DFT results

CsYIn2I4Br2 (P1) by r2SCAN meta-GGA -> volume of the conventional unit cell (10 atoms) 467.1 Å³
KCuHfS3 (P2_1/m, No. 11) by r2SCAN meta-GGA -> volume of the conventional unit cell (12 atoms) 266.4 Å³
Ti4Mo2HgIn (Pmmm, No. 47) by r2SCAN meta-GGA -> volume of the conventional unit cell (Z = 1) 137.7 Å³, volume per atom 17.21 Å³
CaCdPH (R-3m, No. 166) by MACE-MPA-0+D3(BJ) (machine-learned potential) -> volume of the conventional unit cell (hexagonal axes) 440.7 Å³, number of atoms in the cell 24, volume per atom 18.36 Å³
RuMo3 (P2_1/m, No. 11) by r2SCAN meta-GGA -> volume of the conventional unit cell 122.8 Å³, number of atoms in the cell 8
titanium dioxide (Pmmn, No. 59) by HSE06+D3 -> volume of the conventional unit cell 64.08 Å³, number of formula units Z 2
Sc2MnCo3 (P-3m1, No. 164) by DFT (PBEsol) -> volume of the conventional unit cell (Z = 1) 79.82 Å³
Mg6TeSO12 (R-3, No. 148) by r2SCAN meta-GGA -> volume of the conventional unit cell (hexagonal axes, Z = 3) 615.0 Å³
Zn2Ge2As3P (C2) by MACE-MPA-0 (machine-learned potential) -> volume of the conventional unit cell 362.3 Å³, number of formula units Z 2
In2GeS4 (C2/m) by r2SCAN meta-GGA -> volume of the conventional unit cell (Z = 2) 313.0 Å³
BN (P63/mmc) by revPBE+D3(BJ) -> volume of the conventional unit cell 21.13 Å³, number of atoms in the cell 4, volume per atom 5.284 Å³
CdI2-type silicon disulfide by r2SCAN+rVV10 -> volume of the conventional unit cell (3 atoms) 54.77 Å³
Al5As4P (I-4) by HSE06 hybrid DFT -> volume of the conventional unit cell 446.8 Å³, number of formula units Z 2
9R copper by PET-OMat-S (machine-learned potential) -> volume of the conventional unit cell (hexagonal axes, 9 atoms) 106.2 Å³
Ni4BiP3Te4 (P3m1, No. 156) by r2SCAN+rVV10 -> volume of the conventional unit cell (12 atoms) 237.7 Å³
CaMgNiSn (F-43m) by DFT (PBE) -> volume of the conventional unit cell (16 atoms) 316.5 Å³
ordered NiMo0.5W0.5Si4 (C222, No. 21) by DFT (PBE) -> volume of the conventional unit cell 319.8 Å³, number of atoms in the cell 24
Mg2Pt5AsP (P4mm, No. 99) by MS-B86bl -> volume of the conventional unit cell (Z = 1) 142.9 Å³
Cs4MnFe3O8 (P42/m) by HSE06 hybrid DFT -> volume of the conventional unit cell (32 atoms) 596.2 Å³, volume per atom 18.63 Å³
rock-salt YSb (Fm-3m) by MACE-MPA-0 (machine-learned potential) -> volume of the conventional unit cell 240.6 Å³, number of formula units Z 4
lanthanum oxyiodide (Imm2, No. 44) by r2SCAN+rVV10 -> volume of the conventional unit cell (42 atoms) 1161 Å³
Ni2NbSi (Pnma, No. 62) by r2SCAN meta-GGA -> volume of the conventional unit cell 203.4 Å³, number of formula units Z 4, volume per atom 12.71 Å³
AuGaO2 (P6_3/mmc, No. 194) by r2SCAN+rVV10 -> volume of the conventional unit cell (Z = 2) 95.20 Å³, volume per atom 11.90 Å³
LaIr2B2 (Fddd, No. 70) by r2SCAN meta-GGA -> volume of the conventional unit cell 613.2 Å³, number of formula units Z 8